With DFT-PBEsol, we obtain for AlGaLa₂O₆ (P4/mcc, No. 124) a unit cell volume of 224.4 Å³ and a number of atoms in the cell of 20.
Calculations on Hf4Te5 (Pmmn) with r2SCAN+rVV10 yield a unit cell volume of 499.0 Å³, a number of atoms in the cell of 18 and a volume per atom of 27.72 Å³.
Calculations on ZrNiO₃ (R3̄, No. 148) with DFT-PBEsol yield a unit cell volume (hexagonal axes) of 333.1 Å³ and a number of formula units Z of 6.
Calculations on CoIrSi₂ (Pmc2₁, No. 26) with MACE-MPA-0 (machine-learned potential) yield a unit cell volume (Z = 2) of 104.2 Å³.
Calculations on Na5Cd12In12 (I-43m) with DFT-r2SCAN yield a unit cell volume of 1395 Å³ and a number of formula units Z of 2.
With DFT (LDA), we obtain for In3I2Br (P-6m2) a unit cell volume (Z = 1) of 216.3 Å³.
With SCAN, we obtain for CaMgCu (I4mm) a unit cell volume of 132.0 Å³ and a number of formula units Z of 2.
With DFT-PBEsol, we obtain for ScAu5Si (P4/mmm) a unit cell volume of 123.3 Å³ and a number of atoms in the cell of 7.
Calculations on ZrLa₂N₃ (P3̄m1, No. 164) with PET-OMAD-S (machine-learned potential) yield a unit cell volume of 93.58 Å³ and a number of atoms in the cell of 6.
With r2SCAN+U, we obtain for AlNi₃LiO₅ (C2/m, No. 12) a unit cell volume of 348.0 Å³ and a number of formula units Z of 4.
Calculations on B1 zinc oxide with DFT-r2SCAN yield a unit cell volume of 77.72 Å³ and a number of atoms in the cell of 8.
With DFT-r2SCAN, we obtain for BiAuPdRh (F4̄3m, No. 216) a unit cell volume of 283.7 Å³ and a number of atoms in the cell of 16.
Calculations on Zr10CrW (P-1) with PET-OMat-S (machine-learned potential) yield a unit cell volume (Z = 1) of 258.6 Å³ and a volume per atom of 21.55 Å³.
Calculations on PdNdP (P6₃/mmc, No. 194) with DFT-r2SCAN yield a unit cell volume (6 atoms) of 121.2 Å³.
Calculations on Mg₃Sr₂BaGe₃ (P2₁/m, No. 11) with DFT-PBE yield a unit cell volume (Z = 2) of 492.1 Å³ and a volume per atom of 27.34 Å³.
With PET-OMat-S+D3(BJ) (machine-learned potential), we obtain for W₂SSe₃ (P2₁/m, No. 11) a unit cell volume of 233.3 Å³ and a number of formula units Z of 2.
Calculations on gallium bismuthide (GaBi) (Pnnm, No. 58) with r2SCAN+rVV10 yield a unit cell volume of 244.3 Å³ and a number of atoms in the cell of 8.
With DFT-PBEsol, we obtain for Ti₃SiO₈ (Cmmm, No. 65) a unit cell volume (Z = 2) of 233.0 Å³.
With PET-OMAD-S (machine-learned potential), we obtain for Ni₂YGe₂ (I4/mmm, No. 139) a unit cell volume of 156.2 Å³ and a number of atoms in the cell of 10.
Calculations on IrCe₇Br₁₂ (R3̄, No. 148) with r2SCAN+U yield a unit cell volume (hexagonal axes) of 2237 Å³ and a number of formula units Z of 3.
With r2SCAN+rVV10, we obtain for Ca₂O₃H₂ (R3̄m, No. 166) a unit cell volume (hexagonal axes) of 236.9 Å³ and a number of atoms in the cell of 21.
With DFT-r2SCAN, we obtain for Zn₅IrNi₁₄N₄ (P4/m, No. 83) a unit cell volume (Z = 1) of 254.9 Å³.
With N12, we obtain for niobium arsenide (NbAs) (I4₁md, No. 109) a unit cell volume of 133.6 Å³ and a number of atoms in the cell of 8.
Calculations on Pb₅S₃Se₂ (R3̄m, No. 166) with optB88-vdW yield a unit cell volume (hexagonal axes, 30 atoms) of 876.3 Å³ and a volume per atom of 29.21 Å³.